With rev-vdW-DF2, we obtain for BiLiMg (#129) a unit-cell volume of 142.4 Å³, a number of formula units Z of 2 and a volume per atom of 23.73 Å³.

Calculations on Cd2MnPd3Ti2 (#69) with PET-OMat-S (machine-learned potential) yield a unit-cell volume of 518.5 Å³ and a number of formula units Z of 4.

Calculations on AsBeHRb2 (#11) with r2SCAN+rVV10 yield a unit-cell volume of 253.6 Å³, a number of formula units Z of 2 and a volume per atom of 25.36 Å³.

Calculations on Fe2NaO6Sr2 (#139) with r²SCAN yield a unit-cell volume (22 atoms) of 278.1 Å³.